{"formula": "cinnabar-type HgO", "case": "p-type conduction", "xc": "HSE06 + spin-orbit coupling", "peak τ-scaled power factor σS²/τ at 300 K [×10¹⁰ W/(m K² s)]": 25, "peak τ-scaled power factor σS²/τ at 600 K [×10¹⁰ W/(m K² s)]": 50, "peak τ-scaled power factor σS²/τ at 900 K [×10¹⁰ W/(m K² s)]": 56}
{"formula": "beta-Sn", "sg": "I41/amd", "xc": "GFN1-xTB (tight binding)", "softest optical mode frequency at q = 0 (negative if unstable) [cm^-1]": -56.26}
{"formula": "K2Na2PdPtAs4", "sg": "C2/m", "xc": "hybrid DFT (HSE06)", "formation enthalpy [eV per atom]": -0.62}
{"formula": "Ir (111) in contact with BaWO4 (001)", "xc": "r²SCAN+rVV10", "interfacial spacing d [angstrom]": 2.15}
{"formula": "NiAlO2", "sg": "P2_1/m", "xc": "r²SCAN+U", "largest site-resolved magnetic moment [μB]": 0.96, "net magnetization [T]": 0.00, "energy gain of the FM state over the most stable alternative spin configuration [meV per magnetic atom]": -26}
{"formula": "KPBr4", "sg": "P2_1/c", "xc": "r²SCAN+rVV10", "computed direct band gap [eV]": 2.80}
{"formula": "Rb2PuBr2Cl4", "sg": "C2/m", "xc": "r²SCAN+U", "volume [Å³/atom]": 33.9}
{"formula": "LuNbO4", "sg": "C2/m", "xc": "r²SCAN + spin-orbit coupling", "spin splitting ΔEVB [meV]": 0.00, "valence-band spin-splitting strength αv [eV Å]": 0.00, "CB spin splitting [meV]": 0.00, "conduction-band spin-splitting constant α [eV Å]": 0.00}
{"formula": "SrMoN3", "sg": "P1", "case": "molybdenum vacancy defect, Wyckoff 1a, (x, y, z) = (0.48, 0.51, 0.98), μi fixed by the compound's decomposition products", "xc": "r²SCAN with HSE06 band edges", "remark": "further charges may be stable", "formation energy at the VBM for charge state +4 [eV]": 0.07, "formation energy at the VBM for charge state +3 [eV]": 0.13, "formation energy at the VBM for charge state +2 [eV]": 0.69, "formation energy at the VBM for charge state +1 [eV]": 1.58, "formation energy at the VBM for charge state 0 [eV]": 2.99}
{"formula": "Hf3Ni4Bi2Sb2", "sg": "I-42m", "case": "at 300 K", "xc": "DFT (r2SCAN)", "phononic part of the thermal conductivity [W/m·K]": 7.7, "phonon thermal conductivity of the isotopically pure crystal [W/m·K]": 7.7, "polycrystalline lattice thermal conductivity (100 nm grain size) [W/m·K]": 3.9, "lattice thermal diffusivity (D_lat) [mm²/s]": 4.0, "CV/V [MJ/(m³ K)]": 1.92, "mode-heat-capacity-weighted average anharmonic linewidth as a percentage of frequency": 0.72}
{"formula": "SrRu2Ge2B", "sg": "P4/mmm", "xc": "DFT (r2SCAN)", "magnitude of CQ(Ru) [MHz]": 58.0, "highest nuclear quadrupole resonance frequency of ruthenium [MHz]": 17.1, "Vzz(Ge) [×10²¹ V/m²]": 4.99, "(Vxx − Vyy)/Vzz at the Ge site": 0.00, "magnitude of CQ(Ge) [MHz]": 23.6, "highest nuclear quadrupole resonance frequency of germanium [MHz]": 3.94}
{"formula": "MgIn2Se2I2", "sg": "R-3m", "case": "temperature: 300", "xc": "r²SCAN+rVV10", "κL along c at 300 K (r2SCAN-BTE) [W/m·K]": 0.59}
{"formula": "CaPt4Au8", "sg": "I4/mmm", "xc": "DFT (r2SCAN)", "mean Bader effective charge QB of Ca [e]": 1.55, "mean Bader effective charge QB of Pt [e]": -0.19, "mean Bader effective charge QB of Au [e]": -0.10}
{"formula": "Pt2CoAl", "sg": "I4/mmm", "xc": "DFT (r2SCAN)", "magnitude of CQ(Al) [MHz]": 1.81, "highest nuclear quadrupole resonance frequency of aluminum [MHz]": 0.542}
{"formula": "Zr3Se2", "sg": "I4/mmm", "xc": "BEEF-vdW", "stiffness matrix element C33 [GPa]": 35.84, "stiffness matrix element C44 [GPa]": 24.39, "polycrystalline Poisson's ratio ν (Hill average)": 0.200}
{"formula": "Zn3Sb2P4", "sg": "P2_1", "xc": "r²SCAN+rVV10", "density [g/cm^3]": 4.53, "E_hull (compound itself excluded from the hull) [meV atom⁻¹]": 35, "cohesive energy Ec [eV per atom]": 2.95}
{"formula": "Li8N2Te", "sg": "I41md", "case": "F on Te's site", "xc": "DD-RSH-CAM", "transition level ε(+/0) measured from the VBM [eV]": 2.07, "transition level ε(+/0) measured down from the CBM [eV]": 1.91, "transition level ε(0/-) measured from the VBM [eV]": 2.69, "transition level ε(0/-) measured down from the CBM [eV]": 1.29}
{"formula": "Pd4Al3Ge", "sg": "R3", "xc": "DFT (r2SCAN)", "orientationally averaged coefficient of linear thermal expansion αL at 300 K from fully quasiharmonic r²SCAN calculations [ppm/K]": 13.1, "r²SCAN fraction of the positive part of CTE(300 K) compensated by modes with γi < 0 [%]": 0.00}
{"formula": "Y2CrO6", "sg": "Pnma", "xc": "DFT (r2SCAN)", "bulk modulus K [GPa]": 69}
{"formula": "KVOF3", "sg": "C2/m", "xc": "r²SCAN+U", "volume [Å³/atom]": 14.8}
{"formula": "chalcopyrite CdGeP2", "xc": "DFT (r2SCAN)", "energy offset between the first and second valence bands [eV]": 0.16}
{"formula": "Na2MnNp2S6", "sg": "C2/m", "xc": "DFT (r2SCAN)", "magnetization M [μB/atom]": 0.00}
{"formula": "MgMnGaO4", "sg": "P4_122", "xc": "r²SCAN+U", "shear modulus G [GPa]": 88.1, "modulus of elasticity [GPa]": 227, "Poisson's ratio ν": 0.29, "density [g/cm^3]": 4.88, "modulus of hydrostatic compression [GPa]": 177, "universal elastic anisotropy (AU)": 0.44}
{"formula": "CoTi2S4", "sg": "Fd-3m", "xc": "DFT (r2SCAN)", "first-neighbor distance r(Co–S) [angstrom]": 2.25, "first-neighbor distance r(Ti–S) [angstrom]": 2.47}